Calculated properties

According to SCAN+rVV10, pyrite-type zinc diselenide [Pa-3] has a volume of the conventional unit cell of 247.0 Å³ and a number of formula units Z of 4.